First-principles data

BaMnS₂ [P4/nmm]; r2SCAN+rVV10 (remark: elastically unstable); stiffness coefficient c11 60.7 GPa; stiffness coefficient c12 81.2 GPa; stiffness coefficient c13 21.3 GPa; stiffness coefficient c33 112 GPa; stiffness coefficient c44 15.1 GPa; stiffness coefficient c66 47.1 GPa
NbIrSe₄ [Cm]; r2SCAN+rVV10; stiffness coefficient c46 -14.7 GPa
Rh₄GaSi₃ [R3]; DFT (r2SCAN); stiffness coefficient c15 -4.3 GPa
La₈SnBi₃Te₄ [R-3m]; r2SCAN+rVV10; stiffness coefficient c11 95.4 GPa; stiffness coefficient c12 29.2 GPa; stiffness coefficient c13 43.4 GPa; stiffness coefficient c33 76.9 GPa; stiffness coefficient c44 47.7 GPa; stiffness coefficient c14 -21.1 GPa
BiNiCrO5 [P-1]; r2SCAN+U; stiffness coefficient c45 20.6 GPa; stiffness coefficient c46 1.3 GPa; stiffness coefficient c56 6.3 GPa
BaSr₃Ir [P2₁]; r2SCAN+rVV10; stiffness coefficient c46 0.2 GPa
La₂₁Fe₈C₁₂Bi₇ [Fm-3m]; DFT (r2SCAN); stiffness coefficient c11 109 GPa; stiffness coefficient c12 37.6 GPa; stiffness coefficient c44 42.4 GPa
La5Pt2Ge5 [C2/m]; DFT (r2SCAN); stiffness coefficient c46 -3.0 GPa
Pd₂P₂O₇ [C2/m]; DFT (r2SCAN); stiffness coefficient c44 91.6 GPa; stiffness coefficient c55 68.7 GPa; stiffness coefficient c66 39.1 GPa; stiffness coefficient c15 35.2 GPa; stiffness coefficient c25 66.9 GPa; stiffness coefficient c35 74.4 GPa
FePtSb₄ [P2/m]; DFT (r2SCAN); stiffness coefficient c46 -7.1 GPa
Ca6AgIn5 [P2/m]; DFT (r2SCAN); stiffness coefficient c46 0.1 GPa
SrCoNi₂ [R-3m]; DFT (r2SCAN); stiffness coefficient c11 179 GPa; stiffness coefficient c12 50.9 GPa; stiffness coefficient c13 25.6 GPa; stiffness coefficient c33 117 GPa; stiffness coefficient c44 13.7 GPa; stiffness coefficient c14 7.0 GPa
Pd₆PtAu [C2/m]; DFT (r2SCAN); stiffness coefficient c46 0.7 GPa
TaFe₂B [Cmcm]; DFT (r2SCAN); stiffness coefficient c44 163 GPa; stiffness coefficient c55 194 GPa; stiffness coefficient c66 203 GPa
Hf3GeN [Cmcm]; DFT (r2SCAN); stiffness coefficient c44 85.4 GPa; stiffness coefficient c55 134 GPa; stiffness coefficient c66 147 GPa
K₂Mn(SO₄)F₃ [Pbcn]; r2SCAN+U (remark: elastically unstable); stiffness coefficient c44 -7.6 GPa; stiffness coefficient c55 12.6 GPa; stiffness coefficient c66 11.8 GPa
Ti₄PS₅ [C2/m]; DFT (r2SCAN); stiffness coefficient c11 206 GPa; stiffness coefficient c12 31.4 GPa; stiffness coefficient c13 24.0 GPa; stiffness coefficient c22 185 GPa; stiffness coefficient c23 53.6 GPa; stiffness coefficient c33 134 GPa
L12 FeNi₃; DFT (r2SCAN); stiffness coefficient c11 296 GPa; stiffness coefficient c12 167 GPa; stiffness coefficient c44 146 GPa; vs measured: C11 = 246 GPa (298 K), C12 = 148 GPa (298 K), C44 = 124 GPa (298 K)
SrAg₄In [F-43m]; DFT (r2SCAN); stiffness coefficient c11 92.1 GPa; stiffness coefficient c12 56.6 GPa; stiffness coefficient c44 29.3 GPa
Ca₃CuIrO₆ [C2/c]; DFT (r2SCAN); stiffness coefficient c11 172 GPa; stiffness coefficient c12 96.7 GPa; stiffness coefficient c13 87.2 GPa; stiffness coefficient c22 168 GPa; stiffness coefficient c23 71.9 GPa; stiffness coefficient c33 216 GPa
Ti₃IrS₆ [R-3]; DFT (r2SCAN); stiffness coefficient c11 175 GPa; stiffness coefficient c12 48.3 GPa; stiffness coefficient c13 59.3 GPa; stiffness coefficient c33 179 GPa; stiffness coefficient c44 73.6 GPa; stiffness coefficient c14 -2.4 GPa
AgCo₃Pd₂Se₈ [R3m]; DFT (r2SCAN); stiffness coefficient c11 128 GPa; stiffness coefficient c12 68.2 GPa; stiffness coefficient c13 82.6 GPa; stiffness coefficient c33 137 GPa; stiffness coefficient c44 22.2 GPa; stiffness coefficient c14 1.7 GPa
Sc₆As₂TeS₃ [C2/m]; DFT (r2SCAN); stiffness coefficient c44 84.2 GPa; stiffness coefficient c55 51.2 GPa; stiffness coefficient c66 47.3 GPa; stiffness coefficient c15 15.6 GPa; stiffness coefficient c25 -11.0 GPa; stiffness coefficient c35 -9.6 GPa
V2W2Mo3 [C2/m]; DFT (r2SCAN); stiffness coefficient c44 93.9 GPa; stiffness coefficient c55 107 GPa; stiffness coefficient c66 87.5 GPa; stiffness coefficient c15 -30.6 GPa; stiffness coefficient c25 1.8 GPa; stiffness coefficient c35 26.4 GPa